Calculated properties

Crystal	Space group	Functional	Result
Ti2HfCN2	I4/mmm	LDA	unit cell volume (12 atoms) 121.6 Å³
O6 Pb2 Sn1 Ti1	Pmm2, orthorhombic	PBE	unit cell volume (10 atoms) 138.4 Å³
CaSe	R3m	PBEsol	unit cell volume (hexagonal axes) 308.5 Å³; number of formula units Z 6
YSc3O6	P21/m	r2SCAN	unit cell volume 230.2 Å³; number of atoms in the cell 20